compound & space group & system & theory & remark & result \\
\hline
Ba3SrSn3Si & C2/m & - & r2SCAN & - & computed band gap 0.00 eV \\
hexagonal WTeSe & P63mc & - & r2SCAN+D4 & - & formation enthalpy -0.32 eV/atom \\
BeZnS2 & P3m1 & -3% biaxial strain in the (0001) plane & PBEsol & - & elastic stiffness constant C33 215.7 GPa; elastic stiffness constant C44 37.55 GPa; total energy per atom referenced to zero strain 18.36 meV/atom; direction-averaged in-plane stress σip (positive for tension) -5.855 GPa; polycrystalline Poisson's ratio ν (Hill average) 0.299; polycrystalline longitudinal sound velocity 6.721 km s⁻¹ \\
Zr2VCN2 & I4mm & - & PBEsol & doubtful & formation enthalpy -1.25 eV/atom \\
tetragonal IrCu2 & I4/mmm & - & PW91 & - & D(E) averaged from about 0.2 eV below to about 0.2 eV above EF 0.872 states/eV per atom; average band velocity magnitude at EF 3.794 10⁵ m/s \\
cubic TaWMoAl & F-43m & - & r2SCAN & - & lowest q = 0 optical phonon frequency ν_opt (minus sign if imaginary) 103.8 cm-1 \\
cubic Fe7P & Im-3m & double counting: fixed, kelvin: 600 & PBEsol+DMFT at 600 K with a fixed double counting, paramagnetic & - & gap in the paramagnetic DMFT spectral function 0.0 eV; maximum persistent local magnetic moment along one axis in the paramagnetic state (DMFT) 2.3 μB; maximum instantaneous local moment along a single axis (DMFT) 2.58 μB \\
hexagonal Zr3Ni2PtAl3 & P-62m & - & r2SCAN & - & G 52 GPa; Young modulus 141 GPa \\
monoclinic AgCoCrF6 & Pc & - & r2SCAN+U & - & theoretical density 4.76 g/cm3; formation energy with respect to competing phases 61 meV/atom \\
HfTiIr2As2 & R3m & - & r2SCAN+rVV10 & - & computed band gap 0.48 eV \\
rhombohedral Sc3Al2N5 & R-3m & - & PBE & - & computed Eg^dir 1.532 eV \\
triclinic SiHClF6 & P1 & - & HSE06 & - & computed minimum direct energy gap 5.30 eV \\
monoclinic AuSbTe & Pc & - & r2SCAN+D4 & - & theoretical density 8.43 g/cm3; formation energy with respect to competing phases 53 meV/atom \\
monoclinic MgWO4 & C2/m & - & PBE & - & net magnetic moment μ 0.00 μ_B/atom \\
hexagonal Pt3In2 & P63/mmc & - & r2SCAN & - & net magnetic moment μ 0.00 μ_B/atom \\
orthorhombic SrMg2Cd & Cmcm & - & r2SCAN & - & hyperbolic window width ΔE 0.00 eV; C* value in CIELAB colour space 3; lightness L* 87; a* value -2; b* value -2; lowest plasma energy ħω_p over all polarisations 3.56 eV \\